DFT results

Within PBEsol+D3, GaB2P2Sb [P3m1] is found to have a volume of the conventional unit cell of 98.17 Å³ and a number of formula units Z of 1.

Within vdW-DF-cx, K6AsOBr [F-43m] is found to have a cell volume of 1140 Å³ and a number of atoms in the cell of 36.

Within WC, cadmium mercury selenide (Cd2HgSe3) [Imm2] is found to have a unit-cell volume of 336.8 Å³ and a number of formula units Z of 2.

Within PBEsol, Mg6Y6Rh2Ag2ZnAu [P-6] is found to have a cell volume V of 390.4 Å³ and a number of formula units Z of 1.

Sr2CaGa8 [Immm] was studied in r²SCAN, where its unit cell volume equals 497.6 Å³, its number of formula units Z equals 2 and its volume per atom equals 22.62 Å³.

Within PBEsol, Ba2CuB6O12 [R-3] is found to have a unit cell volume (hexagonal axes, Z = 3) of 707.8 Å³ and a volume per atom of 11.24 Å³.

Within revPBE, barium holmium copper oxide (BaHo2CuO5) [Pnma] is found to have a conventional cell volume of 510.8 Å³ and a number of formula units Z of 4.

Cr2Si5O12 [P-1] was studied in r2SCAN+U, where its volume of the unit cell (38 atoms) equals 506.2 Å³.

Within r²SCAN, vanadium chromium germanide (V12CrGe3) [Pmmm] is found to have a cell volume V (16 atoms) of 210.9 Å³.

K2MgSiTe4 [I-42m] was studied in r²SCAN, where its cell volume V (16 atoms) equals 533.3 Å³.

Within TPSS, hafnium oxide (HfO2) [Pbca] is found to have a volume of the unit cell of 314.7 Å³, a number of atoms in the cell of 24 and a volume per atom of 13.11 Å³.

Within LDA, Ge2Bi2SeTe4 [Cm] is found to have a cell volume V (18 atoms) of 544.4 Å³.

intermetallic PbAu2ZnGa [P3m1] was studied in HSE06, where its unit cell volume equals 110.7 Å³ and its number of atoms in the cell equals 5.

In2Ga2S3Se [Cm] was studied in HSE06+D3, where its unit cell volume equals 403.4 Å³ and its number of formula units Z equals 2.

Within r2SCAN+SOC, wolframite-type ScNbO4 is found to have a conventional cell volume (Z = 2) of 139.6 Å³ and a volume per atom of 11.64 Å³.

Within r²SCAN, MgTaVO6 [Cm] is found to have a volume of the unit cell (18 atoms) of 210.0 Å³ and a volume per atom of 11.66 Å³.